Calculations on Ba4Cd3Mg in Im-3m with PET-OMat-S (machine-learned potential) yield a unit-cell volume of 633.7 Å³ and a number of atoms in the cell of 16.